compound, space group, system, functional, remark, result
Rb2CoSe2, Ibam, "Fe substituting for Co, 1 in 6", HSE06, not the ground state, computed maximum bandgap in the neighbourhood of the Fermi energy 2.365 eV; computed electronic gap between occupied and empty levels 2.365 eV; net magnetic moment of the simulation cell (spin only) 19 μB; largest on-site spin moment 3.630 μB
Nb2S9, P-1, -, r²SCAN+rVV10, -, rms vibrational amplitude of niobium along a single axis at T = 298 K 0.106 Å; rms vibrational amplitude of sulfur along a single axis at T = 298 K 0.132 Å